With r²SCAN, we obtain for NbCr2P (Cmcm) a ⟨ε2^inter⟩ (800–2500 nm) of 48.